CaSnV2O8 [C2/m] was studied in r2SCAN, where its total (electronic + ionic) dielectric constant equals 9.

Within r2SCAN, Na2 O12 Te4 W1 [No. 15] is found to have an elastic modulus c44 of 23.6 GPa, an elastic modulus c55 of 20.6 GPa, an elastic modulus c66 of 28.0 GPa, an elastic modulus c15 of 0.3 GPa, an elastic modulus c25 of -9.7 GPa and an elastic modulus c35 of 9.3 GPa.

LiBaB3S6 [Cc] was studied in r2SCAN, where its elastic modulus c46 equals 2.9 GPa.

Within r2SCAN, Ag4 Si2 Sn2 Y3 [No. 71] is found to have a closest Si–Si contact distance of 2.42 Å, a nearest-neighbour bond length d(Ag–Si) of 2.49 Å, a nearest-neighbour bond length d(Ag–Sn) of 2.79 Å and a nearest-neighbour bond length d(Y–Si) of 3.11 Å.

C2H8ONI [P-1] was studied in r2SCAN+rVV10, where its root mean square displacement (RMSD) of O along the crystallographic a axis at 298 K equals 0.187 Å, its rms displacement of O along the b axis at 298 K equals 0.177 Å, its rms displacement of O along c at 298 K equals 0.222 Å, its root mean square displacement (RMSD) of N along the crystallographic a axis at 298 K equals 0.176 Å, its rms displacement of N along the b axis at 298 K equals 0.187 Å and its rms displacement of N along c at 298 K equals 0.181 Å.

Au2 La2 Ni15 [No. 166] was studied in r2SCAN, where its D(EF) with spin-orbit interaction equals 1.15 per eV per atom.

Al1 O8 Sc3 Zn2 [No. 166] was studied in SevenNet-l3i5+D3(BJ) (machine-learned potential), where its Hill shear modulus equals 72.28 GPa, its E_Hill equals 188.2 GPa, its elastic constant C11 equals 265.3 GPa, its elastic constant C12 equals 117.4 GPa, its elastic constant C13 equals 96.42 GPa and its elastic constant C33 equals 272.8 GPa.

A tantalum vacancy (V(Ta)) in Ba2 In1 O6 Ta1 [No. 225] was studied in r2SCAN with HSE06 band edges, where its zero-phonon line energy E_ZPL for capture of an electron by the defect with charge -1 equals 3.61 eV, its relaxation energy for electron capture in charge state -1 equals 2.59 eV, its avg. phonon energy (e⁻ capture at q = -1) equals 43 meV, its lower-bound Huang-Rhys factor for capture of an electron by the defect with charge -1 equals 59.9, its configuration-coordinate crossing-point barrier for electron capture by the -1 charge state equals 0.10 eV and its emission peak energy for radiative electron capture in charge state -1 equals 1.03 eV.